DFT results

formula; symmetry; theory; remark; result
InAl2P2As; I-4m2; SG4; -; "hole conductivity effective mass (directional harmonic mean) 0.246 m_0; VRH shear modulus G 37.49 GPa; Hill-averaged Young's modulus 96.69 GPa; elastic stiffness coefficient c11 135.2 GPa; elastic stiffness coefficient c12 35.62 GPa"
Li2CaSi; F-43m; GGA-PBEsol; doubtful: the gap is so narrow that the bands may be inverted; hole conductivity effective mass (directional harmonic mean) 0.613 m_0